Computed values

* CuHgInTe3 (C2221): r²SCAN+rVV10 net magnetic moment 0.00 μB/formula unit
* Re2S3Te (P3m1): revPBE net magnetic moment 0.00 μB per formula unit
* TlBi3O4Cl2 (P4/mmm): r²SCAN+rVV10 total magnetic moment 0.00 μB per formula unit
* AlTi2O5 (Cmc21): r²SCANh net moment 0.00 μB/formula unit
* LiSi2N3 (Pna21): HSE06 total spin moment 0.00 μB/formula unit
* CoNiAgAl3 (P4mm): HSE06 (remark: another spin order may be lower) magnetic moment 0.84 μB per formula unit
* BaTaCu2As3 (Pnma): r2SCAN total magnetic moment 0.00 μB per formula unit
* Sr2Ag2SeSF2 (P4mm): HSE06 net moment per formula unit 0.00 μB
* Pd3Mn7 (C2/m): r2SCAN (remark: doubtful: it relaxed to a cell whose proportions differ from the given one's by over 8%; another spin order may be lower) magnetic moment 29.45 μB/formula unit
* Ba2Mn4GeP3 (P4mm): r2SCAN net moment per formula unit 0.00 μB
* Fe5Al6 (Immm): PBEsol (remark: other calculations of this phase find no net moment) total spin moment 4.15 μB per formula unit
* MnCoSi (P-62m): WC net moment per formula unit 3.22 μB
* ScRuFe2O6 (R3): PBEsol (remark: another spin order may be lower) total spin moment per formula unit 1.00 μB
* CsRb3Np2Te6 (C2/m): r²SCAN+rVV10 net magnetic moment 0.00 μB/formula unit
* perovskite praseodymium scandium oxide: HSE06 (remark: 4f moments left out) total spin moment per formula unit 0.00 μB
* Sn2V2CGe3 (Pmm2): r2SCAN (remark: doubtful: it relaxed to a cell whose proportions differ from the given one's by over 8%; another spin order may be lower) total spin moment 3.76 μB/formula unit